Sr3(AsO4)2 (R-3m) by r²SCAN => magnetic moment per formula unit 0.00 μB
PbMnTi2O6 (P4/mmm) by GGA-PBE (remark: another spin order may be lower) => magnetic moment 5.0 μB per formula unit
Hf3TaO (Pm-3m) by r²SCAN => magnetic moment 0.00 μB per formula unit
LaMn2NbO6 (Pc) by PBE+U => magnetic moment per formula unit 0.00 μB